DFT results

- Y3N [C2/m]: DFT (r2SCAN) density 4.71 g/cm³, energy above competing phases 105 meV/atom, cohesive energy 5.16 eV/atom, states at Fermi level 0.19 per eV per atom
- In2TlKI4 [P2/m]: r²SCAN+rVV10 electrons per atom (filled shells, K 3p) 6.0, band centre from the valence band top (filled shells, K 3p) -13.87 eV, electrons per atom (filled shells, Tl 6s) 2.0, band centre from the valence band top (filled shells, Tl 6s) -4.78 eV, electrons per atom (filled shells, Tl 6p) 1.0, electrons per atom (filled shells, In 5s) 2.0
- GdYAs2 [R-3m]: hybrid DFT (HSE06) computed band gap 0.0 eV
- GaAl3N4 [R-3m], +1.5% uniaxial strain along [1-100], other dimensions held: DFT (PBEsol) energy relative to the unstrained cell 3.301 meV/atom, uniaxial stress, positive in tension 8.349 GPa
- SrMgRh [P4/nmm]: DFT (r2SCAN) absorption of a small sphere in water (400 to 700 nm) 23 μm²/μm³, absorption of a small sphere in water (700 to 1350 nm) 6.4 μm²/μm³
- CoRh2Zn [Fm-3m]: DFT (r2SCAN) magnetisation 0.85 T, spin polarisation at Fermi level -81 %
- Rh5Eu2B4 [Fmmm]: DFT (r2SCAN) log moment slope with log volume 0.08, hydrostatic bulk modulus 174 GPa
- Bi4B4O14 [P-1]: hybrid DFT (HSE06) sizes of the largest moments within atomic spheres (O) 0.55 μB
- ordered Sb2Se1.5S1.5 [P2_1/m]: HSE06 + spin-orbit coupling undoped conductivity over relaxation time (900 K) 0.0012 ×10¹⁸ per Ω m s
- Ga5InAsSb5 [P3m1], +1.2% [0001] uniaxial strain: PET-OMat-S (machine-learned potential) energy relative to the unstrained cell 1.181 meV/atom, uniaxial stress, positive in tension 1.029 GPa
- BeB12N2 [R-3m]: hybrid DFT (HSE06) computed least direct gap 3.84 eV
- Au5Ge2Sb2 [C2/m]: DFT (r2SCAN) quadrupole coupling size (Sb) 124 MHz, highest NQR line (Sb) 35.9 MHz